Calculated properties

Q: What does DFT (r2SCAN) give for Y2Ni2Ga7Ge [I4mm]?
A: The ρλ product along the least favorable axis is 74.1 ×10⁻¹⁶ Ω m².

Q: What does r2SCAN+U give for BaSr4Fe5O15 [P4/mmm]?
A: The ρλ product along the least favorable axis is 44.3 ×10⁻¹⁶ Ω m² and the spin polarization of the current is 100 %.

Task: estimate the DFT (r2SCAN) result for Zr2Ti4Cu3N3 [C2/c, monoclinic].
Answer: ρλ product along the least favorable axis 29.1 ×10⁻¹⁶ Ω m²

Task: estimate the DFT (r2SCAN) result for CaLaCu2 [P21/m].
Answer: ρλ product along the least favorable axis 42.7 ×10⁻¹⁶ Ω m²

Task: estimate the r2SCAN+U result for NiNbO4 [C2/m, monoclinic].
Answer: ρλ product along the least favorable axis 270 ×10⁻¹⁶ Ω m² and spin polarization of the current 100 %

Q: What does DFT (r2SCAN) give for Ti12Ga3Al [P4/mmm]?
A: The ρλ product along the least favorable axis is 17.0 ×10⁻¹⁶ Ω m².

Q: What does r2SCAN+rVV10 give for Sr2Pt3AuBi4 [P-4m2]?
A: The ρλ product along the least favorable axis is 39.4 ×10⁻¹⁶ Ω m².

Q: What does DFT (r2SCAN) give for Ta3Nb2W [P21/m, monoclinic]?
A: The ρλ product along the least favorable axis is 10.3 ×10⁻¹⁶ Ω m².

Task: estimate the DFT (r2SCAN) result for La3Sc2Ga4 [C2/m, monoclinic].
Answer: ρλ product along the least favorable axis 44.6 ×10⁻¹⁶ Ω m²

Task: estimate the DFT (r2SCAN) result for YAg2In [P63/mmc, hexagonal].
Answer: ρλ product along the least favorable axis 18.0 ×10⁻¹⁶ Ω m²

Task: estimate the DFT (r2SCAN) result for Ni5Pt [P4/mmm].
Answer: ρλ product along the least favorable axis 7.30 ×10⁻¹⁶ Ω m² and spin polarization of the current 27 %

Q: What does DFT (r2SCAN) give for Sr2Ag3ZnIn4 [P-4m2]?
A: The ρλ product along the least favorable axis is 26.3 ×10⁻¹⁶ Ω m².

Task: estimate the DFT (r2SCAN) result for NiPt2 [Immm, orthorhombic].
Answer: ρλ product along the least favorable axis 7.67 ×10⁻¹⁶ Ω m² and spin polarization of the current 17 %

Task: estimate the DFT (r2SCAN) result for TbIrIn [P-62m, hexagonal].
Answer: ρλ product along the least favorable axis 30.6 ×10⁻¹⁶ Ω m²

Task: estimate the DFT (r2SCAN) result for Sc4Pd2Pt [R-3m, rhombohedral].
Answer: ρλ product along the least favorable axis 18.3 ×10⁻¹⁶ Ω m²

Q: What does DFT (r2SCAN) give for WNiIr2 [Pmmm, orthorhombic]?
A: The ρλ product along the least favorable axis is 13.6 ×10⁻¹⁶ Ω m² and the spin polarization of the current is 11 %.

Task: estimate the DFT (r2SCAN) result for SrNiRhCu [R3m].
Answer: ρλ product along the least favorable axis 70.2 ×10⁻¹⁶ Ω m²

Q: What does r2SCAN+rVV10 give for CuAuTe4 [P2/c, monoclinic]?
A: The ρλ product along the least favorable axis is 301 ×10⁻¹⁶ Ω m².

Q: What does DFT (r2SCAN) give for Y2Rh3Ir3B4 [P2/m, monoclinic]?
A: The ρλ product along the least favorable axis is 33.0 ×10⁻¹⁶ Ω m².

Q: What does DFT (r2SCAN) give for SmAu3Al7 [R-3c, rhombohedral]?
A: The ρλ product along the least favorable axis is 67.1 ×10⁻¹⁶ Ω m².

Q: What does DFT (r2SCAN) give for Rb4Hg2O [C2/m]?
A: The ρλ product along the least favorable axis is 205 ×10⁻¹⁶ Ω m².

Task: estimate the DFT (r2SCAN) result for SrMgIr [Pnma, orthorhombic].
Answer: ρλ product along the least favorable axis 27.8 ×10⁻¹⁶ Ω m²

Q: What does DFT (r2SCAN) give for LaAuZn2In [I-4m2, tetragonal]?
A: The ρλ product along the least favorable axis is 13.8 ×10⁻¹⁶ Ω m².

Task: estimate the DFT (r2SCAN) result for Sc3PtAu2 [P4/mmm].
Answer: ρλ product along the least favorable axis 14.1 ×10⁻¹⁶ Ω m²

Task: estimate the DFT (r2SCAN) result for MnRh14Cu [P4/mmm, tetragonal].
Answer: ρλ product along the least favorable axis 9.43 ×10⁻¹⁶ Ω m² and spin polarization of the current 15 %

Task: estimate the DFT (r2SCAN) result for CaAu6Zn6 [P6/mmm].
Answer: ρλ product along the least favorable axis 17.1 ×10⁻¹⁶ Ω m²

Q: What does DFT (r2SCAN) give for Ca2AgZn5 [Cmcm]?
A: The ρλ product along the least favorable axis is 22.8 ×10⁻¹⁶ Ω m².

Task: estimate the DFT (r2SCAN) result for CaCu6As4 [I4/mmm, tetragonal].
Answer: ρλ product along the least favorable axis 18.8 ×10⁻¹⁶ Ω m²

Task: estimate the DFT (r2SCAN) result for Ti2Se3 [R-3c, rhombohedral].
Answer: ρλ product along the least favorable axis 218 ×10⁻¹⁶ Ω m² and spin polarization of the current 100 %

Q: What does DFT (r2SCAN) give for Sr4Ce3PaN8 [R-3m, rhombohedral]?
A: The ρλ product along the least favorable axis is 120 ×10⁻¹⁶ Ω m² and the spin polarization of the current is 80 %.

Q: What does DFT (r2SCAN) give for Fe2B7 [Pbam, orthorhombic]?
A: The ρλ product along the least favorable axis is 82.3 ×10⁻¹⁶ Ω m².

Task: estimate the DFT (r2SCAN) result for RhPtGa2 [P4/mmm, tetragonal].
Answer: ρλ product along the least favorable axis 16.2 ×10⁻¹⁶ Ω m²